First-principles data

According to PBEsol+DMFT, orthorhombic Ti2GaSi3 (Amm2) has an electronic heat capacity coefficient of 5.232 mJ/(mol K²).